{"formula": "Fe6CoPt12", "sg": "R-3", "xc": "DFT (r2SCAN)", "unit cell volume (hexagonal axes, Z = 3) [Å³]": 819.1}
{"formula": "cesium tin bromide (CsSnBr3)", "sg": "I4/mcm", "xc": "DFT (PBEsol)", "volume of the conventional unit cell [Å³]": 755.4, "number of formula units Z": 4}
{"formula": "Sr2Mg16In", "sg": "R3m", "xc": "DFT (r2SCAN)", "unit cell volume (hexagonal axes, 57 atoms) [Å³]": 1450}
{"formula": "Ta3Rh3Pd2", "sg": "Pmmm", "xc": "DFT (r2SCAN)", "volume of the unit cell [Å³]": 122.2, "number of atoms in the cell": 8}
{"formula": "PbSi4C3Ge2", "sg": "R3m", "xc": "rev-vdW-DF2", "cell volume V (hexagonal axes, 30 atoms) [Å³]": 459.7}
{"formula": "A15 Cr3Ge", "xc": "LAK", "conventional cell volume [Å³]": 97.15, "number of atoms in the cell": 8}
{"formula": "B-site ordered inverse spinel NiFe2O4", "sg": "P4122", "xc": "r2SCAN+U", "conventional cell volume (28 atoms) [Å³]": 291.8, "volume per atom [Å³]": 10.42}
{"formula": "calcium hydride (CaH2)", "sg": "Fm-3m", "xc": "DFT (LDA)", "volume of the conventional unit cell (12 atoms) [Å³]": 148.7}
{"formula": "ruthenium iridium silicide (RuIrSi4)", "sg": "P4/mmm", "xc": "DFT (PBE)", "volume of the conventional unit cell [Å³]": 92.49, "number of formula units Z": 1}
{"formula": "Mg2SiGeO6", "sg": "Cm", "xc": "DFT (PBEsol)", "unit cell volume [Å³]": 209.6, "number of atoms in the cell": 20}
{"formula": "LiCu2AsS4", "sg": "I-42m", "xc": "DFT (PBEsol)", "unit cell volume [Å³]": 294.9, "number of atoms in the cell": 16, "volume per atom [Å³]": 18.43}
{"formula": "KNi2Sb2P2", "sg": "Immm", "xc": "DFT (PBEsol)", "conventional cell volume [Å³]": 308.9, "number of formula units Z": 2}